With r2SCAN, we obtain for MgIr₂Si (space group Cmcm, orthorhombic) an interband contribution to ε_2 at 3 eV of 11 and an interband contribution to ε_2 at 5 eV of 9.6.

With r²SCAN+rVV10, we obtain for BiSiTe₃ (space group P-31m, trigonal) an electron effective mass of 0.28 m0.